Computed values

According to r2SCAN, tetragonal AlPd2SbZr2 (I-42d) has a hole effective mass in the ab plane of 1.2 m_e and a hole mass parallel to the c-axis of 3.5 m_e.
According to r2SCAN, Pr(HF)(BF4)2F (P21/m) has a b-axis hole mass mh,b of 1.9 m_e.
At the r2SCAN+U level, monoclinic BiCo3O8 (P21) shows a hole mass parallel to the c-axis of 11 m_e, a b-axis hole mass mh,b of 22 m_e and a mh* (∥ a) of 44 m_e.
According to r2SCAN, RbMoO2F3 (Imma) has a mh* (∥ a) of 1.7 m_e.
According to r2SCAN+U, Ni2Fe3Sb(PO4)6 (R3) has a hole effective mass in the ab plane of 2.4 m_e.
At the r2SCAN+U level, monoclinic CrO6ScSr2 (C2/m) shows a hole effective mass at 2° from the normal to the bc plane of 1.7 m_e, a b-axis hole mass mh,b of 3.0 m_e and an effective mass of holes at 2° to the c-axis of 4.8 m_e.
At the r2SCAN+U level, hexagonal CFKMnO3 (P-6c2) shows a hole effective mass in the ab plane of 26 m_e and a hole mass parallel to the c-axis of 3.3 m_e.
According to r2SCAN, triclinic MgS8V4 (P-1) has a hole effective mass at 17° from the normal to the bc plane of 0.76 m_e, a hole effective mass mh* at 25° from the b* axis of 2.1 m_e and an effective mass of holes at 19° to the c-axis of 3.2 m_e.